Simulation summary

rhombohedral trifluorosulfonium tetrafluoroborate ((SF3)(BF4)) [R3m, #160]
functional: a learned potential, harmonic, at constant volume, without any electrons' part, on a structure that the potential relaxed and DFT didn't
harmonic heat capacity at 298 K by a learned potential: 153.9 J/(mol K)